{"compound": "orthorhombic Ag2CdGeS4", "space_group": "Pna2_1", "method": "r2SCAN", "mean static permittivity": 9.3, "mean polar phonon [meV]": 30, "mean phonon [meV]": 22}
{"compound": "orthorhombic BaCaGa4O8", "space_group": "Imm2", "method": "r2SCAN", "mean static permittivity": 11.3, "mean polar phonon [meV]": 49, "mean phonon [meV]": 43}